First-principles data

With r²SCAN+rVV10, we obtain for amorphous Ge33S67 (remark: a learned potential made the glass) a harmonic phonon specific heat at 500 K of 0.523 J g⁻¹ K⁻¹ and a harmonic phonon specific heat at 600 K of 0.530 J g⁻¹ K⁻¹.

With r²SCAN+rVV10, we obtain for amorphous Zr0.58La0.3Si0.12Ox (remark: a learned potential made the glass) a harmonic phonon specific heat at 500 K of 0.498 J g⁻¹ K⁻¹ and a harmonic phonon specific heat at 600 K of 0.515 J g⁻¹ K⁻¹.

With r²SCAN+rVV10, we obtain for amorphous Zr0.31Ti0.28Al0.26Hf0.15Ox (remark: a learned potential made the glass) a harmonic phonon specific heat at 500 K of 0.595 J g⁻¹ K⁻¹ and a harmonic phonon specific heat at 600 K of 0.619 J g⁻¹ K⁻¹.

Calculations on amorphous Hf0.71Ta0.29Ox with r²SCAN+rVV10 (remark: a learned potential made the glass) yield a harmonic phonon specific heat at 100 K of 0.117 J g⁻¹ K⁻¹, a harmonic phonon specific heat at 150 K of 0.173 J g⁻¹ K⁻¹, a harmonic phonon specific heat at 200 K of 0.217 J g⁻¹ K⁻¹, a harmonic phonon specific heat at 250 K of 0.251 J g⁻¹ K⁻¹, a harmonic phonon specific heat at room temperature of 0.275 J g⁻¹ K⁻¹ and a harmonic phonon specific heat at 400 K of 0.307 J g⁻¹ K⁻¹.

With r²SCAN+rVV10, we obtain for amorphous As–Se (8 at.% As and 92 at.% Se) (remark: a learned potential made the glass) a harmonic phonon specific heat at 100 K of 0.230 J g⁻¹ K⁻¹, a harmonic phonon specific heat at 150 K of 0.268 J g⁻¹ K⁻¹, a harmonic phonon specific heat at 200 K of 0.287 J g⁻¹ K⁻¹, a harmonic phonon specific heat at 250 K of 0.297 J g⁻¹ K⁻¹, a harmonic phonon specific heat at room temperature of 0.303 J g⁻¹ K⁻¹ and a harmonic phonon specific heat at 400 K of 0.309 J g⁻¹ K⁻¹.

With DFT-r2SCAN, we obtain for amorphous W–Mo–N (55 at.% W, 40 at.% Mo and 5 at.% N) (remark: a learned potential made the glass; some cells are partly ordered) a harmonic phonon specific heat at 100 K of 0.117 J g⁻¹ K⁻¹, a harmonic phonon specific heat at 150 K of 0.143 J g⁻¹ K⁻¹, a harmonic phonon specific heat at 200 K of 0.155 J g⁻¹ K⁻¹, a harmonic phonon specific heat at 250 K of 0.162 J g⁻¹ K⁻¹, a harmonic phonon specific heat at room temperature of 0.166 J g⁻¹ K⁻¹ and a harmonic phonon specific heat at 400 K of 0.170 J g⁻¹ K⁻¹.

Calculations on amorphous Hf-doped ZrO2 (21 cation % Hf) with r²SCAN+rVV10 (remark: a learned potential made the glass) yield a harmonic phonon specific heat at 500 K of 0.473 J g⁻¹ K⁻¹ and a harmonic phonon specific heat at 600 K of 0.488 J g⁻¹ K⁻¹.

Calculations on amorphous Si-B-O-N (cation ratio Si:B = 69:31, N/(N+O) = 0.45) with r²SCAN+rVV10 (remark: a learned potential made the glass) yield a harmonic phonon specific heat at 500 K of 1.03 J g⁻¹ K⁻¹ and a harmonic phonon specific heat at 600 K of 1.11 J g⁻¹ K⁻¹.

With r²SCAN+rVV10, we obtain for amorphous Si-Al-O-N (cation ratio Si:Al = 73:27, N/(N+O) = 0.43) (remark: a learned potential made the glass) a harmonic phonon specific heat at 100 K of 0.205 J g⁻¹ K⁻¹, a harmonic phonon specific heat at 150 K of 0.363 J g⁻¹ K⁻¹, a harmonic phonon specific heat at 200 K of 0.503 J g⁻¹ K⁻¹, a harmonic phonon specific heat at 250 K of 0.624 J g⁻¹ K⁻¹, a harmonic phonon specific heat at room temperature of 0.725 J g⁻¹ K⁻¹ and a harmonic phonon specific heat at 400 K of 0.875 J g⁻¹ K⁻¹.